Task: estimate the HSE06 + SOC result for n-type carriers in SrSiN2 (space group P21/c).
Answer: Seebeck coefficient at 300 K (doping 1e+18 per cm³) -385 μV/K, Seebeck coefficient at 300 K (doping 1e+19 per cm³) -197 μV/K, Seebeck coefficient at 300 K (doping 1e+20 per cm³) -67 μV/K and Seebeck coefficient at 300 K (doping 1e+21 per cm³) -43 μV/K

Q: What does HSE06 give for Al3AgAs2Se2 (space group P-4m2)?
A: The theoretical band gap is 2.12 eV.

Task: estimate the r2SCAN result for FrPaO3 (space group Pm-3m).
Answer: electron density of states mass 15 m_e, effective density of conduction states at 300 K 1.5e+21 per cm³, distance to the next conduction band 0.11 eV, hole mass 0.98 m_e, hole density of states mass 2.0 m_e and effective density of valence states at 300 K 6.9e+19 per cm³

Task: estimate the r2SCAN result for GaZnCuPd (space group F-43m).
Answer: nearest neighbours (Cu–Zn) 2.60 Å, nearest neighbours (Pd–Ga) 2.60 Å and nearest neighbours (Pd–Zn) 2.60 Å

Q: What does r2SCAN give for Al7As6Sb (space group R3m)?
A: The lowest optical phonon at the zone centre (negative if imaginary) is 39.09 cm⁻¹, the mean lattice thermal conductivity at 300 K is 49.63 W/(m K), the lattice thermal conductivity across the c axis at 300 K is 58.87 W/(m K), the lattice thermal conductivity along the c axis at 300 K is 31.15 W/(m K) and the mean lattice thermal conductivity at 300 K with a single isotope of each element is 49.98 W/(m K).

Task: estimate the r²SCAN+rVV10 shifted to the HSE06 gap result for C10H12Br2O2 (space group P-1).
Answer: refractive index at long wavelengths 1.81, electronic permittivity 3.28, refractive index at 589 nm 1.88, birefringence at long wavelengths 0.260, birefringence at 589 nm 0.342 and Abbe number 14

Task: estimate the r2SCAN result for LaP3O9·3H2O (space group P-6).
Answer: mean Bader charge (La) 2.42 e, mean Bader charge (H) 0.62 e, mean Bader charge (P) 3.88 e and mean Bader charge (O) -1.48 e

Task: estimate the r2SCAN result for CaO.
Answer: density 3.38 g/cm³, energy above competing phases -965 meV/atom and cohesive energy 5.68 eV/atom
Experiment gives it a density of 3.34 g/cm³ (cubic, 298 K) and a cohesive energy of 5.5 eV per atom (cubic, atomization enthalpy at 298 K, thermochemical cycle).